Simulation summary

compound; symmetry; theory; remark; result
double perovskite Ba2ErSbO6; -; r²SCAN; 4f moments left out; total magnetic moment 0.00 μB/formula unit
monoclinic La17GdCu6O36; Cm, no. 8; r²SCAN+U; the magnetic order is undecided; total magnetic moment 7.00 μB/formula unit
orthorhombic FeCoNi2; Pmm2, no. 25; PBEsol; another spin order may be lower; total magnetic moment 5.63 μB per formula unit
cubic GeSi7; I2_13, no. 199; r²SCAN; -; magnetic moment 0.00 μB per formula unit
Co9S8; Fm-3m; r²SCAN+rVV10; -; magnetic moment 0.00 μB/formula unit
orthorhombic Fe3RhPd2; Cmmm, no. 65; PBEsol; -; magnetic moment 9.88 μB/formula unit
monoclinic RuAl2Si; P2_1/c, no. 14; r²SCAN; -; net moment 0.00 μB/formula unit
orthorhombic Hf2Ga2Al; Fdd2, no. 43; r²SCAN; -; total magnetic moment per formula unit 0.00 μB
monoclinic Cs3SrSiS4Br; P2_1/c, no. 14; r²SCAN; -; total magnetic moment 0.00 μB/formula unit
monoclinic RbEuGeS4; P2_1, no. 4; r²SCAN+rVV10; -; total spin moment per formula unit 6.00 μB
SrNbO2; P-1; r²SCAN; -; net moment 0.07 μB/formula unit
Ru3SiO8; Immm; PBEsol; another spin order may be lower; magnetic moment per formula unit 1.36 μB
orthorhombic CaGeSe2; Pnma, no. 62; r²SCAN+rVV10; -; magnetic moment per formula unit 0.00 μB
monoclinic Ca3ZrO5; P2_1/c, no. 14; r²SCAN; -; total magnetic moment per formula unit 0.00 μB
cubic Ba2NaRuO6; Fm-3m, no. 225; r²SCAN; another spin order may be lower; net moment 1.00 μB per formula unit
trigonal VTeSe; P3m1, no. 156; LDA; -; magnetic moment 0.00 μB per formula unit
tetragonal MnPb2; I4/mcm, no. 140; HSE06; not the ground state; total spin moment 4.35 μB/formula unit
karelianite (V2O3); -; vdW-DF-cx; other calculations of this phase find no net moment; net magnetic moment 2.39 μB per formula unit
tetragonal CrRu4Ga2Al; I4_1/amd, no. 141; r²SCAN; -; net magnetic moment 1.41 μB/formula unit
rutile FeF2; P42/mnm; PBE+D2; -; magnetic moment per formula unit 0.00 μB
monoclinic Sr3Ca5Mn7TiO24; Cm, no. 8; r²SCAN+U; -; total magnetic moment 3.00 μB per formula unit
α-LiFePO4; -; PBE; in its own antiferromagnetic order; total magnetic moment 0.00 μB per formula unit
FeOsF6; P-1; r²SCAN+U; -; total spin moment 0.00 μB/formula unit
orthorhombic CsAgBr2; Cmcm, no. 63; r²SCAN+rVV10; -; net moment 0.00 μB/formula unit